{"compound": "HfPtSe3Te", "space_group": "P3m1", "system": "+1.5% biaxial strain in the (0001) plane, other dimensions held", "method": "LDA (VWN)", "DOS near E_F (about ±0.2 eV) [states/eV per atom]": 0.148}
{"compound": "1T-palladium diselenide", "system": "uniaxial strain ε = -2.4% along [0001]", "method": "DFT-HSE06", "DOS near E_F (about ±0.2 eV) [states/eV per atom]": 0.294, "⟨v_F⟩ [10⁵ m/s]": 5.292}
{"compound": "NaCl-type cerium nitride", "system": "(111) biaxial strain, ε = -0.5%", "method": "DFT-PBEsol", "DOS near E_F (about ±0.2 eV) [states/eV per atom]": 1.195, "⟨v_F⟩ [10⁵ m/s]": 2.407, "strain energy [meV per atom]": 0.707, "average in-plane normal stress (+ tensile, − compressive) [GPa]": -1.306}
{"compound": "orthorhombic ordered Sr0.5Ba0.5Al", "space_group": "No. 38", "method": "mBEEF", "DOS near E_F (about ±0.2 eV) [states/eV per atom]": 0.960, "⟨v_F⟩ [10⁵ m/s]": 2.561}
{"compound": "tetragonal Co1 Pd2 Re1", "space_group": "No. 139", "system": "using the MnPd2Co cell parameters", "method": "DFT-PBEsol", "DOS near E_F (about ±0.2 eV) [states/eV per atom]": 1.188, "⟨v_F⟩ [10⁵ m/s]": 2.958, "spin polarisation near the Fermi level [%]": -20.62, "maximum spin magnetic moment on a single atom [μ_B]": 0.575, "orbital contribution to the magnetic moment of the most magnetic element [μ_B]": 0.074}
{"compound": "rhombohedral niobium gallium carbide", "space_group": "No. 166", "method": "vdW-DF2", "DOS near E_F (about ±0.2 eV) [states/eV per atom]": 0.503, "⟨v_F⟩ [10⁵ m/s]": 4.392, "relative total energy (R3m phase taken as zero) [meV per atom]": 61.20}
{"compound": "monoclinic Hf1 N4 Sc1 Ti2", "space_group": "No. 10", "method": "DFT-r2SCAN", "DOS near E_F (about ±0.2 eV) [states/eV per atom]": 0.370}
{"compound": "trigonal ordered Ba0.5Sr0.5CuGa", "space_group": "No. 164", "system": "using the BaSrPd2Ga2 cell parameters", "method": "LDA+SOC", "DOS near E_F (about ±0.2 eV) [states/eV per atom]": 0.949}